DFT results

| crystal | symmetry | system | method | result |
|---|---|---|---|---|
| GeSeS | P2_1/c, #14 | - | r2SCAN+rVV10 | enthalpy of formation -0.34 eV atom⁻¹ |
| Ti6ZnSb | P-6m2 | - | r²SCAN | Sb 5p electron count per atom (filled states) 3.8; band center ε_5p − EF of occupied Sb states -4.36 eV |
| ScHf5N4 | C2/m, #12 | - | r²SCAN | compression modulus 202 GPa |
| L21 Ni2CuSn | - | -1% biaxial strain in the (111) plane | LDA | average DOS within approximately ±0.2 eV of the Fermi level 0.498 states/eV per atom; mean carrier speed at the Fermi energy 6.630 10⁵ m/s; energy relative to the unstrained structure 2.775 meV/atom; half-trace of the in-plane stress tensor (compression negative) -3.564 GPa |